Computed values

Within r²SCAN, zinc-blende GeSi is found to have a mean linear thermal expansion (1000 K) of 5.7 ppm/K and a mean linear thermal expansion (1300 K) of 5.7 ppm/K.
Within r²SCAN, β1-AlCu₃ in Fm3̄m is found to have a mean linear thermal expansion (100 K) of 10.8 ppm/K, a mean linear thermal expansion (200 K) of 15.0 ppm/K, a mean linear thermal expansion (300 K) of 16.2 ppm/K, a mean linear thermal expansion (400 K) of 16.6 ppm/K, a mean linear thermal expansion (500 K) of 16.9 ppm/K and a mean linear thermal expansion (700 K) of 17.1 ppm/K.